[r2SCAN+rVV10 and r2SCAN] orthorhombic Cl4GaIn [Pnma]: frequency of the strongest IR mode = 357 cm^-1, IR intensity of the most intense mode = 225 km/mol, infrared intensity sum = 907 km/mol, maximum polar-mode LO frequency ωLO = 396 cm^-1
[DFT (r2SCAN)] CaAg2TiS4 [I-42m]: frequency of the strongest IR mode = 411 cm^-1, IR intensity of the most intense mode = 1430 km/mol, infrared intensity sum = 3343 km/mol, maximum polar-mode LO frequency ωLO = 450 cm^-1
[r2SCAN+U and HSE06] monoclinic MnAsO4·H2O [C2/c]: frequency of the strongest IR mode = 3265 cm^-1, IR intensity of the most intense mode = 2940 km/mol, infrared intensity sum = 9545 km/mol, maximum polar-mode LO frequency ωLO = 3332 cm^-1
[r2SCAN+rVV10 and r2SCAN] monoclinic BiGaIn2S6 [P2_1/m]: frequency of the strongest IR mode = 139 cm^-1, IR intensity of the most intense mode = 818 km/mol, infrared intensity sum = 4697 km/mol, maximum polar-mode LO frequency ωLO = 414 cm^-1
[r2SCAN+U and HSE06] monoclinic F4NiSr [P2_1/c]: frequency of the strongest IR mode = 409 cm^-1, IR intensity of the most intense mode = 129 km/mol, infrared intensity sum = 1274 km/mol, maximum polar-mode LO frequency ωLO = 523 cm^-1
[DFT (r2SCAN)] LaBiV2O8 [I-4m2]: frequency of the strongest IR mode = 751 cm^-1, IR intensity of the most intense mode = 5761 km/mol, infrared intensity sum = 14465 km/mol, maximum polar-mode LO frequency ωLO = 937 cm^-1
[r2SCAN+rVV10 and r2SCAN] monoclinic silver metaborate [C2/c]: frequency of the strongest IR mode = 842 cm^-1, IR intensity of the most intense mode = 1344 km/mol, infrared intensity sum = 2626 km/mol, maximum polar-mode LO frequency ωLO = 1157 cm^-1
[r2SCAN+U and HSE06] tetragonal CrF4Sr [I4/mcm]: frequency of the strongest IR mode = 467 cm^-1, IR intensity of the most intense mode = 363 km/mol, infrared intensity sum = 1340 km/mol, maximum polar-mode LO frequency ωLO = 570 cm^-1